{"compound": "hexagonal vanadium(IV) telluride (VTe2)", "space_group": "P63mc, #186", "method": "rVV10+SOC", "net magnetic moment [μB/atom]": 0.4}
{"compound": "PX-phase lead(II) titanate", "method": "r2SCAN", "net magnetic moment [μB/atom]": 0.0}